r²SCAN+rVV10 predicts that CsGeF<sub>3</sub> [R3m, #160] has a conventional cell volume (hexagonal axes) of 304.8 Å³ and a number of atoms in the cell of 15.

r²SCAN+rVV10 gives LaSi<sub>3</sub>N<sub>5</sub> [P2<sub>1</sub>2<sub>1</sub>2<sub>1</sub>, #19] a conventional cell volume (Z = 4) of 424.4 Å³.